Simulation summary

## LaPt2Al4 (Pnma, no. 62)
r²SCAN results
calculated E_g (with SOC): 0.00 eV

## WTeSe (C2/m, no. 12)
r2SCAN+rVV10 results
calculated E_g (with SOC): 0.00 eV

## Ca2Pt4CuGe3 (P-4m2, no. 115)
r²SCAN results
calculated E_g (with SOC): 0.00 eV

## Y6BiSb2As3 (C2/m, no. 12)
HSE results
calculated E_g (with SOC): 0.00 eV

## Ti4Sb (Imma, no. 74)
r²SCAN results
calculated E_g (with SOC): 0.00 eV

## Ta5Mo (C2/m, no. 12)
r²SCAN results
calculated E_g (with SOC): 0.00 eV

## Ag7BiF12 (R-3, no. 148)
r²SCAN results
calculated E_g (with SOC): 0.00 eV

## ScPt9Sb2 (P4/mmm, no. 123)
r²SCAN results
calculated E_g (with SOC): 0.00 eV

## Mg2TlIn (R-3m, no. 166)
r²SCAN results
calculated E_g (with SOC): 0.00 eV

## La2Ru4IrB4 (Fmmm, no. 69)
r²SCAN results
calculated E_g (with SOC): 0.00 eV

## CaBiTiO5 (P21/c)
HSE results
calculated E_g (with SOC): 0.00 eV

## BeS1−xSex (x = 0.108) (F-43m, no. 216), random substitutional alloy
HSE results
calculated E_g (with SOC): 3.90 eV
calculated band gap bowing parameter: 0.77 eV
bowing parameter b (with SOC): 0.90 eV

## Ra4PoI5 (Immm)
r2SCAN+rVV10 results
calculated E_g (with SOC): 0.00 eV

## Ni5HfO4(BO3)2 (Pnma)
HSE results
calculated E_g (with SOC): 4.54 eV

## SrPtAl4 (Cmcm, no. 63)
r²SCAN results
calculated E_g (with SOC): 0.00 eV

## K4CdPu3O12 (Im-3m, no. 229)
r2SCAN+U results
calculated E_g (with SOC): 0.84 eV